First-principles data

TaMn4PtC2 [Immm] by MACE-MPA-0 (machine-learned potential) → unit cell volume (16 atoms) 176.6 Å³
monoclinic SnGeS₂ [Cm, #8] by PBEsol → unit-cell volume 170.8 Å³, number of formula units Z 2
rhombohedral NbSc₂CaO₆ [R32, #155] by PBE → unit cell volume (hexagonal axes) 381.8 Å³, number of atoms in the cell 30, volume per atom 12.73 Å³
TaCo2 [Cmmm] by PBEsol → volume of the unit cell 147.3 Å³, number of formula units Z 4
rhombohedral SnAl₂MgO₆ [R3, #146] by SevenNet-l3i5 (machine-learned potential) → volume of the unit cell (hexagonal axes) 301.8 Å³, number of atoms in the cell 30, volume per atom 10.06 Å³
tetragonal Mo₂NdBaO₆ [P4/mmm, #123] by PBE → cell volume 131.9 Å³, number of atoms in the cell 10
rhombohedral MnPd₃Rb₂O₆ [R3̄m, #166] by PBE+U → unit cell volume (hexagonal axes, Z = 3) 631.4 Å³, volume per atom 17.54 Å³
orthorhombic W₂Pt₂TiHf [Imm2, #44] by PET-OMat-S (machine-learned potential) → volume of the unit cell 208.6 Å³, number of formula units Z 2
rock salt CdS by MACE-MPA-0 (machine-learned potential) → unit cell volume (Z = 4) 166.9 Å³
orthorhombic ordered NaBr₀.₅Cl₀.₅ [Cmmm, #65] by r²SCAN → cell volume V (16 atoms) 533.9 Å³
tetragonal InRbO₂ [I4̄2d, #122] by r²SCAN → volume of the conventional unit cell (16 atoms) 308.2 Å³
Cu2In2SeS3 [C2] by r2SCAN+D3(BJ) → volume of the unit cell 346.4 Å³, number of atoms in the cell 16
WGe2 [I4/mmm] by PET-MAD-S 1.6 (machine-learned potential) → cell volume (6 atoms) 90.12 Å³
monoclinic CrGdCl₆ [C2, #5] by r2SCAN+U+rVV10 → volume of the unit cell (Z = 2) 418.7 Å³
TiTa4Cr5 [P4/mmm] by PET-OMat-S (machine-learned potential) → volume of the unit cell 147.8 Å³, number of atoms in the cell 10, volume per atom 14.78 Å³
orthorhombic CsCNS [Pnma, #62] by PET-OMat-S (machine-learned potential) → unit cell volume (16 atoms) 454.9 Å³
tetragonal BeZnO₂ [I4̄2d, #122] by r²SCAN → cell volume (Z = 4) 143.4 Å³, volume per atom 8.960 Å³
tetragonal WMgSr₂O₆ [P4/mbm, #127] by PBEsol → unit cell volume 251.2 Å³, number of atoms in the cell 20
tetragonal TaSi₂C₃ [I4̄m2, #119] by SevenNet-l3i5 (machine-learned potential) → volume of the unit cell (12 atoms) 139.2 Å³
rhombohedral Y₂InSc₂N₅ [R3̄m, #166] by LAK → volume of the conventional unit cell (hexagonal axes, 30 atoms) 398.0 Å³
rhombohedral Pb₃SiO₈ [R3̄, #148] by PET-OMat-S (machine-learned potential) → unit cell volume (hexagonal axes, 36 atoms) 425.5 Å³, volume per atom 11.82 Å³
rhombohedral PbMo₃Nb₃Si [R3, #146] by PBEsol → unit cell volume (hexagonal axes) 395.1 Å³, number of formula units Z 3
cubic Sn₂Sr₆OF [Fm3̄m, #225] by r²SCAN → unit cell volume 1110 Å³, number of formula units Z 4
orthorhombic AlGaVTi [Pmmm, #47] by HSE06 → unit-cell volume (Z = 1) 58.96 Å³